At the r²SCAN level, pyrophanite (manganese titanate) shows a cell volume (hexagonal axes) of 322.2 Å³ and a number of formula units Z of 6.
At the r²SCAN level, ZnMgO$_2$ in C2/m, no. 12 shows a cell volume of 152.2 Å³ and a number of formula units Z of 4.
According to vdW-DF3-opt2, CoP3 in Im-3 has a cell volume of 456.6 Å³ and a number of atoms in the cell of 32.
According to r²SCAN, Bi$_2$Pd$_2$Rb in I4/mmm, no. 139 has a cell volume (10 atoms) of 285.6 Å³.
At the PBEsol level, Ag4Zn2Si2Se3S5 in P1 shows a cell volume of 342.2 Å³ and a number of atoms in the cell of 16.
According to PBEsol, Co$_4$Zr$_3$Mg in C2/m, no. 12 has a cell volume of 239.6 Å³ and a number of formula units Z of 2.
According to r²SCAN, CsNC in Amm2, no. 38 has a cell volume of 153.6 Å³ and a number of formula units Z of 2.
At the r²SCAN+rVV10 level, InGeAsO$_6$ in P321, no. 150 shows a cell volume of 276.2 Å³, a number of atoms in the cell of 27 and a volume per atom of 10.23 Å³.
At the r²SCAN+rVV10 level, Li2ZnI4 in Fd-3m shows a cell volume (Z = 8) of 1697 Å³.
At the r²SCAN+SOC level, Sc$_2$TeS in R3m, no. 160 shows a cell volume (hexagonal axes) of 253.4 Å³, a number of formula units Z of 3 and a volume per atom of 21.11 Å³.
According to r²SCAN, Cu2Sb-type manganese aluminum germanide in P4/nmm, no. 129 has a cell volume (Z = 2) of 89.04 Å³.
According to LDA, Zn$_3$Ba$_2$ in R$\bar{3}$m, no. 166 has a cell volume (hexagonal axes) of 449.4 Å³, a number of formula units Z of 3 and a volume per atom of 29.96 Å³.